ordered K1.5Rb1.5H2F [No. 5] by PBEsol -> unit cell volume 541.7 Å³, number of atoms in the cell 24
Na7LiO8 [C2/m] by SevenNet-l3i5 (machine-learned potential) -> unit cell volume (32 atoms) 394.4 Å³